DFT results

r²SCAN gives orthorhombic NaYTiO₄ (Pbcm) an energy above hull (E_hull) of 21 meV/atom, a cohesive energy of 6.29 eV atom⁻¹ and a crystallographic density Dx of 4.27 g/cc. r2SCAN+rVV10 predicts that orthorhombic LaAgTe₂ (Amm2) has an energy above hull (E_hull) of 109 meV/atom, a cohesive energy of 4.22 eV atom⁻¹, a crystallographic density Dx of 6.51 g/cc and a SOC-corrected formation energy of -1.116 eV atom⁻¹.